{"compound": "SnGa₈Zn₂", "space_group": "Cmmm, No. 65", "method": "r²SCAN", "permittivity at 633 nm (ε1)": -29, "permittivity at 633 nm (ε2)": 29}
{"compound": "Ruddlesden-Popper CoSr₂O₄", "method": "r²SCAN+U", "permittivity at 633 nm (ε1)": 7.2, "permittivity at 633 nm (ε2)": 5.0}
{"compound": "GaZnSc", "space_group": "P6₃mc, No. 186", "method": "r²SCAN", "permittivity at 633 nm (ε1)": -4.0, "permittivity at 633 nm (ε2)": 21}
{"compound": "SnRh₂As", "space_group": "P2₁/m, No. 11", "method": "r²SCAN", "permittivity at 633 nm (ε1)": 5.1, "permittivity at 633 nm (ε2)": 22}
{"compound": "AlZnCu₂", "space_group": "Pmm2, No. 25", "method": "r²SCAN", "permittivity at 633 nm (ε1)": 4.6, "permittivity at 633 nm (ε2)": 13}
{"compound": "Mg₅La₆Ca", "space_group": "Cmmm, No. 65", "method": "r²SCAN", "permittivity at 633 nm (ε1)": -10, "permittivity at 633 nm (ε2)": 17}
{"compound": "In₂Zr₅C₃", "space_group": "R-3m, No. 166", "method": "r²SCAN", "permittivity at 633 nm (ε1)": 4.8, "permittivity at 633 nm (ε2)": 18}
{"compound": "HfSc₄As₅", "space_group": "Immm, No. 71", "method": "r²SCAN", "permittivity at 633 nm (ε1)": 11, "permittivity at 633 nm (ε2)": 11}